Computed values

Formula; Theory; Remark; Result; experiment
In0.3125Ga0.6875As0.1875Sb0.8125/In0.125Al0.875As0.1875Sb0.8125 on GaSb(001); HSE06+SOC; -; "conduction-band offset (In₀.₁₂₅Al₀.₈₇₅As₀.₁₈₇₅Sb₀.₈₁₂₅ minus In₀.₃₁₂₅Ga₀.₆₈₇₅As₀.₁₈₇₅Sb₀.₈₁₂₅) 0.763 eV; valence-band offset (In₀.₃₁₂₅Ga₀.₆₈₇₅As₀.₁₈₇₅Sb₀.₈₁₂₅ minus In₀.₁₂₅Al₀.₈₇₅As₀.₁₈₇₅Sb₀.₈₁₂₅) 0.430 eV; calculated band gap of In₀.₃₁₂₅Ga₀.₆₈₇₅As₀.₁₈₇₅Sb₀.₈₁₂₅ 0.292 eV; calculated band gap of In₀.₁₂₅Al₀.₈₇₅As₀.₁₈₇₅Sb₀.₈₁₂₅ 1.49 eV"; -
Si₀.₀₉₃₇₅Ge₀.₉₀₆₂₅/ZnS₀.₅Se₀.₃₁₂₅Te₀.₁₈₇₅, (110) orientation, at the in-plane lattice constant of Ge; HSE06+SOC; this method failed a lab check: barrier for electrons; conduction-band offset (ZnS₀.₅Se₀.₃₁₂₅Te₀.₁₈₇₅ minus Si₀.₀₉₃₇₅Ge₀.₉₀₆₂₅) 0.0661 eV; -
Al₀.₄₃₇₅Ga₀.₅₆₂₅Sb/AlSb, (001) orientation, at the in-plane lattice constant of AlSb; HSE06+SOC; -; "conduction-band offset (AlSb minus Al₀.₄₃₇₅Ga₀.₅₆₂₅Sb) 0.173 eV; valence-band offset (Al₀.₄₃₇₅Ga₀.₅₆₂₅Sb minus AlSb) 0.291 eV; calculated band gap of Al₀.₄₃₇₅Ga₀.₅₆₂₅Sb 1.079 eV; calculated band gap of AlSb 1.543 eV"; -
β-Ga₂O₃/β-Al₀.₂₅In₀.₂₅Ga₁.₅O₃, (001) orientation, at the in-plane lattice constant of β-Ga₂O₃; a dielectric-dependent hybrid+SOC; -; "conduction-band offset (β-Al₀.₂₅In₀.₂₅Ga₁.₅O₃ minus β-Ga₂O₃) 0.003 eV; calculated band gap of β-Ga₂O₃ 5.041 eV; calculated band gap of β-Al₀.₂₅In₀.₂₅Ga₁.₅O₃ 5.036 eV"; -
La0.5Y0.5InO3/LaSc0.5In0.5O3 on LaSc0.5In0.5O3(001); a dielectric-dependent hybrid+SOC; this method failed a lab check: barrier for electrons; conduction-band offset (LaSc₀.₅In₀.₅O₃ minus La₀.₅Y₀.₅InO₃) 1.608 eV; -
Ge/Si0.25Ge0.75 on Ge(110); HSE06+SOC; -; "conduction-band offset (Si₀.₂₅Ge₀.₇₅ minus Ge) -0.031 eV; valence-band offset (Ge minus Si₀.₂₅Ge₀.₇₅) 0.165 eV; calculated band gap of Ge 0.716 eV; calculated band gap of Si₀.₂₅Ge₀.₇₅ 0.850 eV"; -
In₀.₃₇₅Ga₀.₆₂₅Sb/Al₀.₀₆₂₅Ga₀.₉₃₇₅Sb, (001) orientation, at the in-plane lattice constant of Al₀.₀₆₂₅Ga₀.₉₃₇₅Sb; HSE06+SOC; -; "conduction-band offset (Al₀.₀₆₂₅Ga₀.₉₃₇₅Sb minus In₀.₃₇₅Ga₀.₆₂₅Sb) 0.148 eV; valence-band offset (In₀.₃₇₅Ga₀.₆₂₅Sb minus Al₀.₀₆₂₅Ga₀.₉₃₇₅Sb) 0.158 eV; calculated band gap of In₀.₃₇₅Ga₀.₆₂₅Sb 0.331 eV; calculated band gap of Al₀.₀₆₂₅Ga₀.₉₃₇₅Sb 0.637 eV"; -
In₀.₂₅Ga₀.₇₅As₀.₂₅Sb₀.₇₅/In₀.₅Al₀.₅As₀.₅Sb₀.₅, (001) orientation, at the in-plane lattice constant of InAs; HSE06+SOC; -; "conduction-band offset (In₀.₅Al₀.₅As₀.₅Sb₀.₅ minus In₀.₂₅Ga₀.₇₅As₀.₂₅Sb₀.₇₅) 0.296 eV; valence-band offset (In₀.₂₅Ga₀.₇₅As₀.₂₅Sb₀.₇₅ minus In₀.₅Al₀.₅As₀.₅Sb₀.₅) 0.400 eV; calculated band gap of In₀.₂₅Ga₀.₇₅As₀.₂₅Sb₀.₇₅ 0.347 eV; calculated band gap of In₀.₅Al₀.₅As₀.₅Sb₀.₅ 1.04 eV"; -
KNbO₃/Ca₀.₅Pb₀.₅Hf₀.₅Ti₀.₅O₃, (001) orientation, at the in-plane lattice constant of SrTiO₃; a dielectric-dependent hybrid+SOC; this method failed a lab check: barrier for electrons; conduction-band offset (Ca₀.₅Pb₀.₅Hf₀.₅Ti₀.₅O₃ minus KNbO₃) 1.435 eV; -
GaAs/In₀.₂₅Ga₀.₇₅As₀.₄₃₇₅P₀.₅₆₂₅, (001) orientation, at the in-plane lattice constant of GaAs; HSE06+SOC; -; "conduction-band offset (In₀.₂₅Ga₀.₇₅As₀.₄₃₇₅P₀.₅₆₂₅ minus GaAs) 0.0771 eV; valence-band offset (GaAs minus In₀.₂₅Ga₀.₇₅As₀.₄₃₇₅P₀.₅₆₂₅) 0.217 eV; calculated band gap of GaAs 1.30 eV; calculated band gap of In₀.₂₅Ga₀.₇₅As₀.₄₃₇₅P₀.₅₆₂₅ 1.60 eV"; -
In₀.₁₂₅Al₀.₈₇₅P/AlAs, (110) orientation, at the in-plane lattice constant of GaAs; HSE06+SOC; -; "conduction-band offset (AlAs minus In₀.₁₂₅Al₀.₈₇₅P) 0.177 eV; valence-band offset (In₀.₁₂₅Al₀.₈₇₅P minus AlAs) -0.298 eV; calculated band gap of In₀.₁₂₅Al₀.₈₇₅P 2.090 eV; calculated band gap of AlAs 1.969 eV"; -
In0.5Ga0.5As/In0.1875Al0.8125As0.625Sb0.375 on InP(001); HSE06+SOC; -; "conduction-band offset (In₀.₁₈₇₅Al₀.₈₁₂₅As₀.₆₂₅Sb₀.₃₇₅ minus In₀.₅Ga₀.₅As) 0.942 eV; valence-band offset (In₀.₅Ga₀.₅As minus In₀.₁₈₇₅Al₀.₈₁₂₅As₀.₆₂₅Sb₀.₃₇₅) -0.00747 eV; calculated band gap of In₀.₅Ga₀.₅As 0.652 eV; calculated band gap of In₀.₁₈₇₅Al₀.₈₁₂₅As₀.₆₂₅Sb₀.₃₇₅ 1.59 eV"; -
In₀.₉₃₇₅Ga₀.₀₆₂₅As/AlAs₀.₂₅Sb₀.₇₅, (110) orientation, at the in-plane lattice constant of In₀.₈₇₅Al₀.₁₂₅As; HSE06+SOC; -; "conduction-band offset (AlAs₀.₂₅Sb₀.₇₅ minus In₀.₉₃₇₅Ga₀.₀₆₂₅As) 1.21 eV; valence-band offset (In₀.₉₃₇₅Ga₀.₀₆₂₅As minus AlAs₀.₂₅Sb₀.₇₅) -0.0734 eV; calculated band gap of In₀.₉₃₇₅Ga₀.₀₆₂₅As 0.333 eV; calculated band gap of AlAs₀.₂₅Sb₀.₇₅ 1.47 eV"; -
Si₀.₅Ge₀.₅/Si₀.₅Ge₀.₄₀₆₂₅Sn₀.₀₉₃₇₅, (001) orientation, at the in-plane lattice constant of Si₀.₅Ge₀.₅; HSE06+SOC; -; "conduction-band offset (Si₀.₅Ge₀.₄₀₆₂₅Sn₀.₀₉₃₇₅ minus Si₀.₅Ge₀.₅) -0.00312 eV; valence-band offset (Si₀.₅Ge₀.₅ minus Si₀.₅Ge₀.₄₀₆₂₅Sn₀.₀₉₃₇₅) -0.226 eV; calculated band gap of Si₀.₅Ge₀.₅ 0.968 eV; calculated band gap of Si₀.₅Ge₀.₄₀₆₂₅Sn₀.₀₉₃₇₅ 0.739 eV"; -
In₀.₁₂₅Ga₀.₈₇₅Sb/Zn₀.₆₂₅Cd₀.₃₇₅S₀.₂₅Te₀.₇₅, (110) orientation, at the in-plane lattice constant of GaSb; HSE06+SOC; this method failed a lab check: barrier for electrons; conduction-band offset (Zn₀.₆₂₅Cd₀.₃₇₅S₀.₂₅Te₀.₇₅ minus In₀.₁₂₅Ga₀.₈₇₅Sb) 0.019 eV; -
Si₀.₅Ge₀.₅/Si, (001) orientation, at the in-plane lattice constant of Si₀.₇₅Ge₀.₂₅; HSE06+SOC; -; "conduction-band offset (Si minus Si₀.₅Ge₀.₅) -0.338 eV; valence-band offset (Si₀.₅Ge₀.₅ minus Si) 0.397 eV; calculated band gap of Si₀.₅Ge₀.₅ 0.902 eV; calculated band gap of Si 0.961 eV"; the interface of Si with Si0.5Ge0.5: conduction band offset 185 meV (Si0.5Ge0.5's edge is the higher, film, 298 K, strain-symmetrized superlattice, I-V transport), valence band offset 360 meV (Si0.5Ge0.5's edge is the higher, film, strained, on unstrained Si (y = 0), error 60 meV, in situ x-ray photoemission)
Hg₀.₁₂₅Mg₀.₈₇₅S/Hg₀.₃₇₅Zn₀.₆₂₅S, (110) orientation, at the in-plane lattice constant of GaAs; HSE06+SOC; -; "conduction-band offset (Hg₀.₃₇₅Zn₀.₆₂₅S minus Hg₀.₁₂₅Mg₀.₈₇₅S) -0.787 eV; valence-band offset (Hg₀.₁₂₅Mg₀.₈₇₅S minus Hg₀.₃₇₅Zn₀.₆₂₅S) -0.839 eV; calculated band gap of Hg₀.₁₂₅Mg₀.₈₇₅S 3.422 eV; calculated band gap of Hg₀.₃₇₅Zn₀.₆₂₅S 1.797 eV"; -
Si0.6875Ge0.3125/Si0.9375Sn0.0625 on Si(001); HSE06+SOC; -; "conduction-band offset (Si₀.₉₃₇₅Sn₀.₀₆₂₅ minus Si₀.₆₈₇₅Ge₀.₃₁₂₅) -0.121 eV; valence-band offset (Si₀.₆₈₇₅Ge₀.₃₁₂₅ minus Si₀.₉₃₇₅Sn₀.₀₆₂₅) 0.071 eV; calculated band gap of Si₀.₆₈₇₅Ge₀.₃₁₂₅ 0.896 eV; calculated band gap of Si₀.₉₃₇₅Sn₀.₀₆₂₅ 0.846 eV"; -
In0.375Al0.625As0.6875P0.3125/In0.0625Al0.125Ga0.8125As on GaAs(001); HSE06+SOC; -; "conduction-band offset (In₀.₀₆₂₅Al₀.₁₂₅Ga₀.₈₁₂₅As minus In₀.₃₇₅Al₀.₆₂₅As₀.₆₈₇₅P₀.₃₁₂₅) -0.160 eV; valence-band offset (In₀.₃₇₅Al₀.₆₂₅As₀.₆₈₇₅P₀.₃₁₂₅ minus In₀.₀₆₂₅Al₀.₁₂₅Ga₀.₈₁₂₅As) -0.331 eV; calculated band gap of In₀.₃₇₅Al₀.₆₂₅As₀.₆₈₇₅P₀.₃₁₂₅ 1.850 eV; calculated band gap of In₀.₀₆₂₅Al₀.₁₂₅Ga₀.₈₁₂₅As 1.359 eV"; -
β-Al₀.₂₅In₀.₂₅Ga₁.₅O₃/β-Al₁.₅In₀.₅O₃, (010) orientation, at the in-plane lattice constant of β-Ga₂O₃; a dielectric-dependent hybrid+SOC; -; "conduction-band offset (β-Al₁.₅In₀.₅O₃ minus β-Al₀.₂₅In₀.₂₅Ga₁.₅O₃) 0.806 eV; calculated band gap of β-Al₀.₂₅In₀.₂₅Ga₁.₅O₃ 5.02 eV; calculated band gap of β-Al₁.₅In₀.₅O₃ 6.08 eV"; -